LaGaF6 in Fm-3m, p-type transport; r2SCAN+SOC (remark: The holes are so heavy that they may hop rather than move in bands, which the calculation assumes); Seebeck coefficient α for a doping density of 1e+18/cm³ at 300 K 849 uV/K; Seebeck coefficient α for a doping density of 1e+19/cm³ at 300 K 651 uV/K; Seebeck coefficient α for a doping density of 1e+20/cm³ at 300 K 452 uV/K; Seebeck coefficient α for a doping density of 1e+21/cm³ at 300 K 254 uV/K
La2ZnAl in Fm-3m; DFT (r2SCAN); C_abs/V of a small sphere in water (400–700 nm) 15 μm²/μm³; C_abs/V of a small sphere in water (700–1350 nm) 4.0 μm²/μm³
C12H12N4O7 in P21; r2SCAN+rVV10; V/N 9.2 Å³ per atom
PtPdSi in Amm2, +3% strain applied along the [100] axis; DFT (r2SCAN); lattice constant a 3.666 Å; lattice constant b 11.11 Å; unit-cell parameter c 6.379 Å; density 12.63 g/cc; average nearest-neighbor distance 2.426 Å; shortest Pt–neighbor distance in the first coordination shell 2.375 Å
ScRh4ZnIn2 in P4/mmm; DFT (r2SCAN); ε_2^inter(3 eV) 14; ε_2^inter(5 eV) 10
MgPb4SSe4 in I4/m, 3 GPa; hybrid DFT (HSE06); lattice constant a 9.292 Å; unit-cell parameter c 5.982 Å; density 7.722 g/cc; average nearest-neighbor distance 2.778 Å; shortest Pb–neighbor distance in the first coordination shell 2.859 Å; largest Pb–ligand distance in the first coordination shell 3.159 Å
Co4Rh in I4/m; DFT (r2SCAN); electron occupation of the 3d subshell per cobalt atom 7.7; barycentre of the filled part of the Co 3d band referenced to the Fermi energy -2.94 eV; electron occupation of the 4d subshell per rhodium atom 8.4; barycentre of the filled part of the Rh 4d band referenced to the Fermi energy -3.33 eV
Tm2Os3Ga10 in P4/mbm; DFT (r2SCAN); G 87.6 GPa; Young's modulus E 218 GPa; Poisson's ratio 0.25; density 10.9 g/cc; incompressibility K 144 GPa; universal anisotropy index A^U 0.21